1. In3AlSb4 (I-42m): PBEsol atomic volume 33.1 Å³/atom
2. GaSnSbO6 (P42nm), temperature: 300, bands: hse06, carriers: electrons, doping: 19: AMSET (r2SCAN's bands fitted to HSE06's, with spin-orbit coupling) μn at 300 K from AMSET 288 cm2/V·s, electron drift mobility along the second-best axis at T = 300 K from AMSET 264 cm2/V·s, polar optical phonon (POP) fraction of intrinsic electron scattering at 300 K 94 %, polar optical phonon scattering rate of electrons in the pure crystal at 300 K 22.8 per ps, electron mobility at n = 10¹⁹ cm⁻³ and 300 K (AMSET) 177 cm2/V·s, AMSET n-type conductivity at 300 K for n = 10¹⁹ cm⁻³ 284 S/cm
3. CuMn2(PO4)2 (P-1): r2SCAN+U valence band effective density of states Nv at 300 K 1.2e+20 cm^-3, E(VB) − E(VB−1) in the spin channel of the valence-band maximum 0.24 eV, absolute VBM↑–VBM↓ separation 0.93 eV
4. Sr3WN4 (Pmn21), V_W defect: r2SCAN with HSE06 band edges zero-phonon line energy E_ZPL for capture of a hole by the defect with charge 0 1.70 eV, relaxation energy for hole capture in charge state 0 0.88 eV, luminescence band maximum for radiative capture of a hole by the defect with charge 0 0.83 eV, emission linewidth at 300 K for hole capture by the 0 charge state 0.53 eV
5. Hf3GeO8 (I-42m), Al on Hf's site, site 4d at 0 0.5 0.25: r2SCAN with HSE06 band edges PL FWHM (300 K, electron capture, initial charge 0) 0.68 eV
6. a-Ti0.7Ta0.3O2.15 gate dielectric on 4H-SiC: dielectric-dependent PBE0 (remark: a learned potential made the glass) theoretical gate dielectric bandgap 4.877 eV
7. SnPbGe3Si3 (Pm): HSE06 theoretical band gap 0.26 eV
8. BiMgS2Cl (C2/m): r2SCAN density of states effective mass for electrons 0.62 mₑ, effective density of states in the conduction band at 300 K 1.2e+19 cm^-3, energy difference between the first and second conduction bands 0.45 eV, effective mass of a hole (m*h) 1.4 mₑ, density of states effective mass of holes 1.5 mₑ, valence band effective density of states Nv at 300 K 4.7e+19 cm^-3
9. Ba2V2O7 (barium pyrovanadate) (C2/m), (010) surface, Ba-terminated, with 2 O beneath, from the bulk band edges: r2SCAN E_vac − E_VBM 5.14 eV
10. CaBi4Si3O13 (P63): r2SCAN enthalpy of formation -2.29 eV/atom
11. Bi2FeO5 (P1): r2SCAN+U+rVV10 density ρ 8.62 g/cm³, decomposition energy ΔEd (compound minus competing phases) 48 meV per atom
12. Ta2NbAu (Cmmm): r2SCAN width of the energy range where the principal components of Re ε differ in sign 0.00 eV, average interband ε₂ between 800 and 2500 nm 53
13. Sc5TaC4 (C2/m): r2SCAN, for the best-conducting or the mean polarisation (remark: above a zero of ε1 at 0.55 eV that is too damped to count) lowest plasmon energy ħω_p (highest-conductivity or averaged polarization) 15.70 eV
14. Sr2IrPt3As4 (P-4m2): r2SCAN Ir magnetic moment 0.26 Bohr magnetons
15. KLa4Te5 (Immm): r2SCAN+rVV10 shortest La–Te distance 3.23 Å, shortest K–Te distance 3.26 Å
16. Sr3P14 (P21/c): r2SCAN frequency of the most intense IR-active phonon 115 cm^-1, infrared intensity IIR of the strongest IR-active phonon 277 km/mol, ΣI_IR 1824 km/mol, highest LO frequency of the IR-active modes 471 cm^-1
17. Sc4AuSnN (Cmcm): r2SCAN worst-axis ρ0λ 43.3 ×10⁻¹⁶ Ω m²
18. CrFeGe (P-3m1): r2SCAN atomic volume 12.8 Å³/atom
19. YZnPO (R-3m), at 600 K: r2SCAN κ_lat (a axis) 4.6 W/m·K, κL along b 4.6 W/m·K, LTC along the c-axis 2.9 W/m·K
20. AgCo2F6 (P-1): r2SCAN+U average Ag Bader charge 1.22 e, average Co Bader charge 1.60 e, average F Bader charge -0.74 e
21. LiNbO3-type ZnSnO3 (R3c), Bi substituting for Zn, 1 in 8: r2SCAN+rVV10 theoretical largest energy gap near the Fermi level 1.613 eV, theoretical electronic gap between occupied and empty levels 0.000 eV; vs lab value: undoped ZnSnO3 (R3c): band gap 3.4 eV
22. MoIr3 (P63/mmc), neutral Mo vacancy, Mo-rich: r2SCAN energy of formation 2.46 eV
23. C14H14O2 (P-1): r2SCAN+rVV10 elastic constant C44 6.0 GPa, elastic constant C55 2.1 GPa, elastic constant C66 6.1 GPa, elastic constant C14 0.1 GPa, elastic constant C15 1.0 GPa, elastic constant C16 -1.2 GPa
24. monoclinic Li2Co(SO4)2, at 300 K: r2SCAN+U a-axis lattice thermal conductivity of a single 100 nm grain 3.0 W/m·K, b-axis lattice thermal conductivity of a single 100 nm grain 2.1 W/m·K, lattice contribution to the thermal conductivity along c within one grain of size 100 nm 2.8 W/m·K
25. In3BiSe (P21/m), (100) surface, 6.5 Å film: PBEsol E_surf 0.32 J m⁻²
26. Li3MnO4 (Pmn21): r2SCAN+U O rms displacement from equilibrium along a, ⟨u_a²⟩^(1/2), at 298 K 0.092 Å, r.m.s. amplitude of vibration of oxygen parallel to the b axis at 298 K 0.093 Å, rms displacement of O along c at 298 K 0.099 Å
27. lutetium nickelate perovskite (P21/c): r2SCAN+U Lu RMS displacement per axis at 298 K 0.064 Å, Ni RMS displacement per axis at 298 K 0.055 Å, O RMS displacement per axis at 298 K 0.073 Å
28. Y2VO5 (P212121): r2SCAN+U (remark: has imaginary modes; without LO-TO splitting) highest-frequency Γ mode without LO–TO splitting 785 cm^-1
29. AuCuAl2Se4 (I-4), +3.38% shear strain between [100] and [001]: PBEsol min. optical phonon freq. at Γ (imag. as negative) 19.45 cm^-1
30. K2LaYO4 (P2/m), +2.25% shear strain between [010] and [001]: r2SCAN+D3(BJ) min. optical phonon freq. at Γ (imag. as negative) 87.10 cm^-1, average ε∞ 3.426, mean long-wavelength refractive index 1.851
31. YCo3O6 (C2/m), Co on Y's site, in equilibrium with the phases into which the crystal would decompose: r2SCAN with HSE06 band edges (remark: further charges may be stable) defect formation energy at mid-gap 1.40 eV
32. SrMgGe2O6 (C2/c): r2SCAN magnitude of the Mg quadrupole coupling constant 14.8 MHz, highest pure quadrupole resonance frequency of magnesium 4.45 MHz, principal component of the electric field gradient at the germanium site -8.12 ×10²¹ V/m², germanium electric field gradient (EFG) asymmetry parameter 0.14, magnitude of the Ge quadrupole coupling constant 38.5 MHz, highest pure quadrupole resonance frequency of germanium 6.40 MHz